Calculated properties

compound, symmetry, case, theory, remark, result
monoclinic zirconium oxide, P2_1/c, silicon-calcium pair (Si_Zr–Ca_Zr), HSE, some electrons of Ca_Zr–Si_Zr(-3) may be the host's own, binding energy (positive if they attract) (Ca_Zr(-2) + Si_Zr(-1) → Ca_Zr–Si_Zr(-3)) 0.18 eV
RhIr2O6, P321, -, r²SCAN, -, energy of formation -0.88 eV/atom